Computed values

La8Te (P-62m) | DFT-r2SCAN | net spin moment (with spin-orbit coupling) 0.36 μB per formula unit